Computed values

Crystal  Case  Functional  Remark  Electron barrier [eV]  Hole barrier [eV]
Si(111) covered by Ru2Si  -  r2SCAN with HSE06 band edges  this method failed its lab check  0.66  0.46
PrMg2(110) contact on cubic CdS(110)  -  r2SCAN+rVV10 with HSE06 band edges  this method failed a lab check: a barrier's change between two metals on one substrate; 4f levels left out  -0.156  2.27
As_Ge or As_Si substitutional defect at the Ti5Si3(0001)/Si0.5Ge0.5(111) interface  1.88×10¹⁴ atoms/cm²  r2SCAN  another sort of site lies lower; an idealized interface; this method failed its lab check  0.46  0.14
ZnO(0001) covered by Pb  -  r2SCAN with HSE06 band edges  this method failed its lab check  -0.30  2.80